intermetallic BaPd$_{2}$GaAl$_{2}$ (No. 63) was studied in DFT-r2SCAN, where its size of the Pd NMR quadrupolar coupling C$_{Q}$ equals 87.6 MHz, its highest NQR transition frequency for Pd equals 24.7 MHz, its V$_{zz}$(Ga) equals -5.50 ×10²¹ V/m², its quadrupole asymmetry parameter for gallium equals 0.40, its size of the Ga NMR quadrupolar coupling C$_{Q}$ equals 22.7 MHz and its highest NQR transition frequency for Ga equals 11.7 MHz.

the rhodium fluoride RhF$_{3}$ (No. 62) was studied in DFT-r2SCAN, where its Rh–F nearest-neighbor distance equals 1.98 Å.

Within PET-OMAD-S (machine-learned potential), InGaBAlP4 (Pm) is found to have a lowest Γ-point phonon frequency excluding acoustic modes (imaginary reported as negative) of 55.83 cm-1.

Within PBEsol with spin–orbit coupling, Pd6Sn2As (P-62m) is found to have a resistivity ρ at 300 K of 18.0 uOhm cm.

Within DFT-r2SCAN, the niobium platinum nitride Nb$_{2}$PtN (No. 63) is found to have a g(E$_{F}$) of 0.43 per eV per atom.

the aluminum niobium oxide AlNb$_{3}$O$_{6}$ (No. 182) was studied in r²SCANh (remark: without LO-TO splitting), where its highest optical phonon frequency at Γ equals 759 cm-1.

Within DFT-r2SCAN, the lithium manganese copper oxide Li$_{14}$MnCuO$_{9}$ (No. 143) (+3% isotropic strain within the (0001) plane) is found to have a V/N of 9.4 Å3/atom.

Within DFT-HSE06, the indium gallium arsenide InGa$_{4}$As$_{5}$ (No. 160) is found to have a calculated band-gap energy of 0.83 eV. Experiment gives Ga0.8In0.2As (alloy, F-43m) a band gap of 1.13 eV (film, 300 K, direct, epitaxial single crystal on (100) GaAs, n = 1e17 to 1e18 cm-3, electroreflectance).

Within SevenNet-0 (machine-learned potential), the (110) face of intermetallic CrCo$_{4}$ (No. 87) (7.7-Å-thick slab) is found to have a γ$_{surf}$ of 2.36 J m⁻².

Within r²SCAN+rVV10 and r²SCAN, BaGeSe2 (Pmc21) is found to have an averaged LO-phonon energy E$_{LO}$ of 20 meV.

Within r²SCAN+rVV10, the bismuth indium telluride BiIn$_{3}$Te$_{2}$ (No. 139) is found to have a shear modulus of 24 GPa and a Young's modulus of 62 GPa.

Within DFT-PBEsol, Rh substituting for Cu in 2H-CuAlO2 (P63/mmc) (25% Rh) is found to have a calculated ε(lowest unoccupied) − ε(highest occupied) of 0.000 eV.

Zn substituting for Cu in LaCuO3 (R-3c) (1 in 8) was studied in DFT-HSE06 (remark: doubtful: it includes the strain energy of another functional's geometry), where its energy of substitution equals -1.79 eV.

Within DFT-r2SCAN, BaGa3Si (I4mm) is found to have an a-axis lattice constant of 4.644 Å and a unit-cell parameter c of 10.15 Å.

the thallium calcium chloride Tl$_{2}$CaCl$_{4}$ (No. 61) was studied in r²SCAN+rVV10, where its E above hull equals 42 meV/atom, its cohesive energy equals 3.61 eV atom⁻¹, its density equals 4.49 g/cm³ and its ΔE$_{f}$ with SOC equals -1.817 eV atom⁻¹.

Within DFT-r2SCAN, Sc6Co2Ge (Immm) is found to have a K$_{0}$ of 85 GPa.